First-principles data

Task: estimate the r2SCAN+U result for Mn3CrP6O24 (space group R3, #146).
Answer: site moments (Cr) 0.70 μB

Q: What does DFT-r2SCAN give for PdMg3La4 (space group P4/mmm, #123)?
A: The mean Bader basin volume (La) is 29.8 Å³, the mean Bader basin volume (Mg) is 28.8 Å³ and the mean Bader basin volume (Pd) is 31.2 Å³.

Q: What does DFT-r2SCAN give for the (10-2) surface plane of silver metaphosphate (AgPO3) (space group P21/c, #14) (top layer O, then O and AgO, from the bulk band edges)?
A: The surface electron affinity is 4.42 eV.

Q: What does r2SCAN+rVV10 give for ReCsH2Br8 (space group C2/m, #12)?
A: The states at the Fermi level per eV per atom of its element (Re 5d) is 1.40, the states at the Fermi level per eV per atom of its element (H 1s) is 0.002 and the states at the Fermi level per eV per atom of its element (Br 4p) is 0.23.

Task: estimate the DFT-r2SCAN result for Sc5Zr5Sb6 (space group Amm2).
Answer: mean Bader charge (Sc) 1.37 e, mean Bader charge (Zr) 0.94 e and mean Bader charge (Sb) -1.92 e

Task: estimate the DFT-r2SCAN result for Sn3Ti5O (space group P63/mcm, #193).
Answer: surface energy of the lowest termination of the easiest face 0.83 J/m² and work function of the lowest termination of the easiest face 4.19 eV

Q: What does DFT-PBEsol give for AlTlLi2Se4 (space group I-4, #82)?
A: The bulk modulus is 34 GPa.

Q: What does r2SCAN+D3(BJ) give for N_{i}[0] in Zn5Au6Mg (space group C2/m, #12) (supercell size: 24 atoms, reference: pure elements)?
A: The formation energy is 2.13 eV.

Task: estimate the DFT-r2SCAN result for TiMn2Co (space group F-43m).
Answer: interband ε2 (0.5 eV) 16, interband ε2 (0.75 eV) 40, interband ε2 (1 eV) 44, interband ε2 (1.25 eV) 39, interband ε2 (1.5 eV) 34 and interband ε2 (2 eV) 28

Q: What does r2SCAN+U+rVV10 give for VAgI3 (space group R-3, #148)?
A: The barrier to sliding is 1.49 meV/Å².

Q: What does DFT-r2SCAN give for UScPb2S6 (space group P21/c, #14)?
A: The mean Bader charge (Pb) is 1.16 e, the mean Bader charge (Sc) is 1.89 e, the mean Bader charge (U) is 2.19 e and the mean Bader charge (S) is -1.07 e.

Task: estimate the r2SCAN+U shifted to the HSE06 gap result for AlNiZnO4 (space group C2/c, #15).
Answer: calculated onset above band gap 0.27 eV, onset of direct absorption at 10 per μm 2.28 eV, direct absorption at 589 nm 0.00 per μm and efficiency of an ideal solar cell 0.5 μm thick by direct absorption 16.1 %

Q: What does r2SCAN+rVV10 give for Eu4Sb2O (space group I4/mmm, #139)?
A: The log moment slope with log volume is 0.00 and the hydrostatic bulk modulus is 51.1 GPa.

Task: estimate the DFT-r2SCAN result for FeCo3Se4 (space group Cm, #8).
Answer: magnetisation 0.069 T and spin polarisation at Fermi level 95 %

Task: estimate the r2SCAN+SOC result for electrons in BaGe7P12 (space group R-3) (remark: The undoped crystal's own electrons and holes change the coefficient by 10 μV/K or more up to 10¹⁸ per cm³ at 900 K, and the second set's often at heavier doping and lower temperature too. Those values hang on the gap, and on giving electrons and holes the same relaxation time. r2SCAN usually makes a gap too narrow. HSE06 gives these bands a gap of 1.62 eV).
Answer: Seebeck coefficient at 600 K (doping 1e+18 per cm³) -711 μV/K, Seebeck coefficient at 600 K (doping 1e+19 per cm³) -513 μV/K, Seebeck coefficient at 600 K (doping 1e+20 per cm³) -314 μV/K and Seebeck coefficient at 600 K (doping 1e+21 per cm³) -115 μV/K

Task: estimate the DFT-r2SCAN result for Fe3MnTa2 (space group P63/mmc, #194).
Answer: site moments (Mn) 2.60 μB

Task: estimate the r2SCAN+rVV10 result for Cmc21 K2Se3(100) on Pnna GeAsSe(001).
Answer: work of separation 0.18 J/m², shortest distance across 2.80 Å and interface dipole 0.03 eV

Task: estimate the DFT-r2SCAN result for Sr2GaGeN (space group P21/m).
Answer: shear modulus 37 GPa and Young's modulus 89 GPa

Q: What does DFT-r2SCAN give for Ta7C (space group C2/m)?
A: The volume is 16.5 Å³ per atom.

Q: What does DFT-r2SCAN give for La on Zr's site next to Ta on Zr's site in monoclinic ZrO2 (space group P21/c) (remark: the host may rearrange around La_Zr–Ta_Zr(+2))?
A: The transition level above valence band (+2/+1) is -0.22 eV.

Task: estimate the DFT-r2SCAN result for Cu8K3Se6 (space group C2/m, #12).
Answer: plasma frequency 1.55 eV, rms Fermi velocity 2.39 ×10⁵ m/s, resistivity times mean free path 51.7 ×10⁻¹⁶ Ω m², lowest plasma frequency 0.49 eV, highest plasma frequency 2.22 eV and resistivity times mean free path along best axis 27.6 ×10⁻¹⁶ Ω m²

Q: What does r2SCAN+rVV10 give for CrH2C4PO4 (space group Cmce, #64)?
A: The rms displacement at 298 K (C, a) is 0.143 Å, the rms displacement at 298 K (C, b) is 0.164 Å, the rms displacement at 298 K (C, c) is 0.151 Å, the rms displacement at 298 K (P, a) is 0.144 Å, the rms displacement at 298 K (P, b) is 0.135 Å and the rms displacement at 298 K (P, c) is 0.159 Å.

Task: estimate the r2SCAN+rVV10 result for Bi5AgSe8 (space group F-43m, #216).
Answer: vibrational free energy (50 K) 16 meV/atom, vibrational free energy (100 K) 7 meV/atom, vibrational free energy (200 K) -26 meV/atom, vibrational free energy (298 K) -70 meV/atom, vibrational free energy (600 K) -251 meV/atom and vibrational free energy (1000 K) -552 meV/atom

Q: What does DFT-r2SCAN give for the aluminum–copper anti-site defect pair in AlCu2La2 (space group C2/c, #15) (charge: 0)?
A: The energy to exchange two nearby atoms is 0.63 eV.